Calculated properties

compound, space group, functional, result
Ga3Al2P2As3, R3m, SevenNet-l3i5 (machine-learned potential), cell volume (hexagonal axes) 672.7 Å³; number of formula units Z 3; volume per atom 22.42 Å³
MgScAlO4, R3m, HSE06, "cell volume (hexagonal axes, Z = 3) 225.3 Å³; volume per atom 10.73 Å³"
IrPtSnSiSb, P21, r²SCAN+rVV10, cell volume (80 atoms) 1540 Å³
Al5P3AsSb, R3m, r²SCAN+rVV10, cell volume (hexagonal axes) 674.5 Å³; number of atoms in the cell 30